Simulation summary

DFT (r2SCAN) run on Y3RhIn3Sn2 in P-62m finished: electrons per atom (filled shells, Y 4d) = 2.1, band centre from the Fermi level (filled shells, Y 4d) = -2.44 eV, electrons per atom (filled shells, Rh 4d) = 8.4, band centre from the Fermi level (filled shells, Rh 4d) = -2.67 eV, electrons per atom (filled shells, In 5s) = 1.0, band centre from the Fermi level (filled shells, In 5s) = -6.46 eV